At the r²SCAN level, the (10-10) surface of Sc2Hf3N4 in P-3m1 (terminated by ScHfN over HfN2) shows a surface energy of 2.81 J/m².
At the r²SCAN+rVV10 level, the (001) surface of Fe2Se3S in P21 (non-spin-polarized) shows a surface energy of 1.21 J/m².
According to r²SCAN+rVV10, the (151) surface of Sr2Pd3Bi5 in Cmc21 has a surface energy of 0.69 J/m².
At the r²SCAN level, the (221) surface of L12 triiron aluminide shows a surface energy of 2.41 J/m².
According to r²SCAN, the (100) surface of CsRb2As in Fm-3m (remark: may be polar) has a surface energy of 0.42 J/m².
According to r²SCAN, the (110) surface of K2LiInAs2 in Cmce (d_slab = 14.8 Å) has a surface energy of 0.51 J/m².
According to PBEsol, the (010) surface of MoCo in P21/m has a surface energy of 2.79 J/m².
According to r²SCAN, the (100) surface of Zr4Ta5Os2Al in Amm2 has a surface energy of 2.47 J/m².